Computed values

| crystal | symmetry | method | unit-cell volume [Å³] | number of formula units Z |
|---|---|---|---|---|
| trigonal CdZnSSe | No. 156 | GGA-PBE | 198.7 | 2 |